Calculated properties

[r2SCAN] TlClO₃ (R3m): maximum thickness-shear-mode (TSM) coupling coefficient k² = 5.6 %, largest thin-film piezoelectric coefficient e31,f = 0.34 C m⁻², largest energy harvesting figure of merit e31,f²/ε = 1.0 GPa
[r2SCAN+U and HSE06] Sr3Co2TaO9 (C2): maximum thickness-shear-mode (TSM) coupling coefficient k² = 17.8 %, largest thin-film piezoelectric coefficient e31,f = 4.32 C m⁻², largest energy harvesting figure of merit e31,f²/ε = 33.4 GPa
[r2SCAN] Ca₄SmO(BO₃)₃ (Cm): maximum thickness-shear-mode (TSM) coupling coefficient k² = 13.4 %, largest thin-film piezoelectric coefficient e31,f = 1.02 C m⁻², largest energy harvesting figure of merit e31,f²/ε = 9.1 GPa
[r2SCAN] CaAsP (C2): maximum thickness-shear-mode (TSM) coupling coefficient k² = 0.4 %, largest thin-film piezoelectric coefficient e31,f = 0.22 C m⁻², largest energy harvesting figure of merit e31,f²/ε = 0.28 GPa
[r2SCAN] ZnGeAsP (I2₁2₁2₁): maximum thickness-shear-mode (TSM) coupling coefficient k² = 0.1 %, largest thin-film piezoelectric coefficient e31,f = 0.13 C m⁻², largest energy harvesting figure of merit e31,f²/ε = 0.1 GPa
[r2SCAN] TmAl₃(BO₃)₄ (R32): maximum thickness-shear-mode (TSM) coupling coefficient k² = 9.5 %, largest thin-film piezoelectric coefficient e31,f = 1.45 C m⁻², largest energy harvesting figure of merit e31,f²/ε = 24.2 GPa
[r2SCAN] Sr₄Zr₄O₁₁ (Pm): maximum thickness-shear-mode (TSM) coupling coefficient k² = 2.0 %, largest thin-film piezoelectric coefficient e31,f = 0.70 C m⁻², largest energy harvesting figure of merit e31,f²/ε = 1.1 GPa
[r2SCAN] BaInAlF6 (P3m1): maximum thickness-shear-mode (TSM) coupling coefficient k² = 17.7 %, largest thin-film piezoelectric coefficient e31,f = 1.60 C m⁻², largest energy harvesting figure of merit e31,f²/ε = 12.0 GPa